First-principles data

DFT (PBEsol) predicts that TiNb (space group Pmm2) has a volume of the unit cell of 135.5 Å³ and a number of atoms in the cell of 8.
PET-OMAD-S (machine-learned potential) predicts that trigonal BeCd2Se2Te (space group P3m1) has a unit cell volume (Z = 1) of 156.2 Å³.
DFT (r2SCAN) predicts that cubic LuMgTl (space group F-43m) has a cell volume V (12 atoms) of 328.1 Å³.
r2SCAN+rVV10 gives orthorhombic SnI2 (space group Pnma) a conventional cell volume of 463.7 Å³, a number of formula units Z of 4 and a volume per atom of 38.64 Å³.
hybrid DFT (HSE06) predicts that Rb2Eu2OTe2 (space group I4/mmm) has a cell volume V of 475.3 Å³, a number of formula units Z of 2 and a volume per atom of 33.95 Å³.
DFT (r2SCAN) gives monoclinic Na2Pb2OsO6 (space group C2/m) a unit cell volume of 347.6 Å³ and a number of atoms in the cell of 22.
DFT (r2SCAN) predicts that trigonal Zn4GaAl (space group P-3m1) has a conventional cell volume of 90.78 Å³, a number of formula units Z of 1 and a volume per atom of 15.13 Å³.
WC gives Mg3HgTe4 (space group P-43m) a unit-cell volume of 273.1 Å³ and a number of formula units Z of 1.
DFT (r2SCAN) predicts that tetragonal Tl2MnSnTe4 (space group I-42m) (remark: not the ground state) has a unit cell volume of 534.3 Å³ and a number of formula units Z of 2.
DFT (PBE) gives tetragonal ZrAu2 (space group I4/mmm) a cell volume V (6 atoms) of 114.4 Å³.
vdW-DF-cx gives hexagonal La2O3 a cell volume V (5 atoms) of 80.15 Å³.
r2SCAN+D4 predicts that monoclinic AlMo3Si2ON8H3 (space group Cm) has a volume of the conventional unit cell of 351.4 Å³, a number of atoms in the cell of 36 and a volume per atom of 9.760 Å³.
WC predicts that Ba2Mg5Ag5 (space group Pmmm) has a unit cell volume (Z = 1) of 290.7 Å³ and a volume per atom of 24.22 Å³.
DFT (r2SCAN) predicts that TiNbMo (space group P3m1) has a cell volume V of 50.07 Å³ and a number of formula units Z of 1.
hybrid DFT (HSE06) gives orthorhombic InGa2BP4 (space group Amm2) a cell volume of 308.4 Å³, a number of atoms in the cell of 16 and a volume per atom of 19.27 Å³.
rev-vdW-DF2 predicts that triclinic Sn3PtS4Se2Te2 (space group P1) has a unit-cell volume of 303.7 Å³, a number of formula units Z of 1 and a volume per atom of 25.31 Å³.